Calculations on BaTh₂As₃ (space group P3̄m1, No. 164) with r2SCAN meta-GGA yield a ΔE_f of -1.59 eV/atom.